According to r2SCAN+D4, HIO (Pnma) has a magnetic moment of 0.0 μ_B/atom. According to GGA-PBE, ZrLi2TeO6 (R3) (ε_biax = -1.6% in the (0001) plane) has a strain energy per atom of 4.265 meV atom⁻¹ and an average in-plane stress (tensile positive) of -3.643 GPa. At the r²SCAN level, Ga4Re (Im-3m) shows a formation energy of -0.1 eV atom⁻¹. According to AM05, AlRuWTi (F-43m) has a lowest zone-center optical phonon frequency (negative if imaginary) of 58.74 cm^-1. According to r²SCAN, Ni2Lu2O5 (Pbam) has a highest spin moment of any atom of 1.580 μ_B. According to HSE, CsAuTe2 (Cmcm) has a formation energy of -0.6 eV atom⁻¹. According to r²SCAN, BeBiLiO3 (P-1) has a crystallographic density D_x of 5.44 g/cm^3, an E_compound − E_competing phases of 35 meV atom⁻¹ and an E_coh of 4.72 eV atom⁻¹. Experimentally, NbLiO3 (R3c) has a band gap of 4.0 eV (approximate value). According to PBE0, ferroelectric NbLiO3 has a calculated band gap E_g of 5.9 eV. According to r²SCAN, CoMnO4H (Pm) has a crystallographic density D_x of 5.39 g/cm^3, an E_compound − E_competing phases of 30 meV atom⁻¹ and an E_coh of 4.64 eV atom⁻¹. At the r2SCAN+rVV10 level, ThTiI6 (R3) shows a crystallographic density D_x of 5.35 g/cm^3, an E_compound − E_competing phases of 10 meV atom⁻¹ and an E_coh of 3.71 eV atom⁻¹. At the r²SCAN level, WAs2 (C2/m) shows a magnetic moment of 0.0 μ_B/atom. According to GGA-PBEsol, Zn2STe (P-4m2) has a direction-averaged hole mass m_h (harmonic mean) of 0.228 m_e, a G_H of 27.72 GPa, a Hill-averaged Young's modulus of 72.41 GPa, an elastic constant C11 of 108.8 GPa and an elastic constant C12 of 29.40 GPa.